Simulation summary

Sc2RuFeO6 in Pmm2 / PBEsol (remark: another spin order may be lower) / magnetic moment: 3.37 μB/formula unit
Li3 Mg8 Si4 in Pm-3m, no. 221 / r²SCAN / magnetic moment: 0.00 μB/formula unit
Al2 Ba3 N4 in Pnna, no. 52 / r²SCAN / magnetic moment: 0.00 μB/formula unit
Al2 Fe1 Ir4 Mn1 in P4/mmm, no. 123 / r²SCAN / magnetic moment: 9.00 μB/formula unit